GGA-PBEsol gives NbRuPtPd in Pmmm a unit cell volume (Z = 1) of 59.13 Å³ and a volume per atom of 14.78 Å³.
r²SCAN gives the gold gallium germanide Au2GaGe2 in Cmc21 a cell volume V (Z = 4) of 415.2 Å³ and a volume per atom of 20.76 Å³.
B3PW91 predicts that ZnGa2Se4 in Fd-3m has a cell volume V (Z = 8) of 1237 Å³.
r²SCAN predicts that intermetallic La2Au3In in Fmmm has a unit cell volume (Z = 8) of 1193 Å³.